Calculated properties

| Formula | Symmetry | Case | Functional | Remark | ΔH_f (E_F = E_VBM + E_g/2) [eV] |
|---|---|---|---|---|---|
| AgGeSiP3 | Cm | As on Si's site, in the growth that favours it most | r2SCAN with HSE06 band edges | - | 1.39 |
| PbAgAsS₃ | P2₁/c | sulfur vacancy defect, site 4e at 0.28 0.05 0.16, in the growth that favours it most | r2SCAN with HSE06 band edges | further charges may be stable | 1.08 |
| NbLi₄KO₅ | P1̄ | substitutional magnesium impurity at the lithium site, site 2i at 0.16 -0.0 0.38, in the growth that favours it most | r2SCAN with HSE06 band edges | further charges may be stable | -0.11 |
| Ba₃NF₃ | P2₁/m | nitrogen vacancy defect, in equilibrium with the phases into which the crystal would decompose | r2SCAN with HSE06 band edges | further charges may be stable | 0.53 |
| Ga₃CuAs₂Te₂ | P4̄m2 | copper vacancy defect, in the growth that favours it most | r2SCAN+rVV10 with HSE06 band edges | - | -0.23 |
| HgAg₂GeS₄ | Pc | substitutional fluorine impurity at the sulfur site, site 2a at 0.37 0.33 0.27, in the growth that favours it most | r2SCAN with HSE06 band edges | - | 0.40 |
| α-GaPO₄ | - | substitutional fluorine impurity at the oxygen site, site 6c at 0.13 0.73 0.8, in the growth that favours it most | r2SCAN with HSE06 band edges | - | 0.36 |
| Ca₂Ge₃O₈ | C2/m | substitutional cobalt impurity at the germanium site, site 2a at 0 0 0, in the growth that favours it most | r2SCAN with HSE06 band edges | - | 0.47 |
| Ge3SeS2 | P21/m | V on Ge's site, site 2e at 0.26 0.25 0.49, in the growth that favours it most | r2SCAN+rVV10 with HSE06 band edges | further charges may be stable | 1.35 |
| Mo₃Bi₁₀O₂₄ | C2 | bismuth self-interstitial, in the growth that favours it most | r2SCAN with HSE06 band edges | further charges may be stable | 1.78 |
| Al₆C₃N₂ | R3̄m | substitutional magnesium impurity at the aluminum site, site 6c at 0 0 0.31, in the growth that favours it most | r2SCAN with HSE06 band edges | further charges may be stable; Its formation energy is below zero at every Fermi level, so either the crystal takes up this defect in bulk, or a competing phase that would limit it isn't listed | -0.48 |
| tetragonal PdS | - | substitutional bromine impurity at the sulfur site, in the growth that favours it most | r2SCAN with HSE06 band edges | further charges may be stable | 0.55 |
| ordered W₀.₈₇₅Mo₀.₁₂₅Se₂ | P6̄m2 | selenium-on-tungsten antisite, site 3k at 0.83 0.17 0.5, in the growth that favours it most | r2SCAN+rVV10 with HSE06 band edges | - | 2.91 |
| ZnRb₂H₄ | Pnma | zinc self-interstitial, in equilibrium with the phases into which the crystal would decompose | r2SCAN with HSE06 band edges | - | 2.72 |
| Na₈CsB₂₁O₃₆ | I4̄ | substitutional nitrogen impurity at the oxygen site, site 8g at 0.07 0.2 0.53, in the growth that favours it most | r2SCAN with HSE06 band edges | - | 2.09 |
| AlZn₂O₂N | Cmc2₁ | interstitial hydrogen atom, in the growth that favours it most | r2SCAN with HSE06 band edges | - | 0.68 |